Computed values

Crystal, Space group, System, Theory, Result
orthorhombic MnB, "Cmcm, #63", at a temperature of 600 K, r2SCAN meta-GGA, median mean free path of heat-carrying phonons 55 nm; thermal-conductivity-weighted median phonon group velocity 4.7 km/s; median heat-carrier lifetime 11 ps
monoclinic Y2AuGa3, "Cm, #8", -, r2SCAN meta-GGA, elastic constant C46 5.7 GPa
orthorhombic NaSr2Ca2B3N6, "Fmmm, #69", -, HSE12, computed band gap 3.5 eV
LiPa3O8, Pm-3m, -, HSE06 hybrid DFT, computed direct band gap 4.35 eV; computed band-gap energy (incl. SOC) 4.08 eV; ρ_calc 9.27 g/cm³; energy relative to the most stable decomposition products -28 meV/atom
orthorhombic Nb5VIrAu, "Pmm2, #25", -, GGA-PBEsol, volume 16 Å^3/atom
Mg2TiPd8, C2/m, -, r2SCAN meta-GGA, EFG tensor eigenvalue V_zz for Mg -0.44 ×10²¹ V/m²; (V_xx − V_yy)/V_zz at the Mg site 0.52; magnitude of the Mg quadrupole coupling constant 2.13 MHz; max. NQR freq. (Mg) 0.610 MHz; EFG tensor eigenvalue V_zz for Ti 0.95 ×10²¹ V/m²; (V_xx − V_yy)/V_zz at the Ti site 0.20
film of Fm-3m ZrB12(100) on Ia-3 Pr2O3(100), -, -, r²SCAN+rVV10, d_min (film–substrate) 1.28 Å; interfacial dipole energy 0.88 eV
rhombohedral ordered Zr0.5Ti0.5N, "R-3m, #166", -, r2SCAN meta-GGA, real part of the dielectric constant at a wavelength of 633 nm -11; imaginary relative permittivity (2nk) at 633 nm 2.9